Computed values

When Si25.2Al5.4Sr5.4O64 glass is calculated with r2SCAN+rVV10 (remark: a learned potential made the glass; this method failed its lab check; its conductivities tend to be low), the thermal conductivity at room temperature from Allen-Feldman theory is 0.824 W m-1 K-1 and the thermal diffusivity at room temperature is 0.463 mm²/s.